| formula | space group | theory | T<sub>c</sub> obtained from the isotropic Eliashberg equations with spin–orbit coupling (SOC) [K] |
|---|---|---|---|
| Ta2WOs | Fm-3m | isotropic Eliashberg theory in PBEsol, with spin-orbit coupling | 0.0 |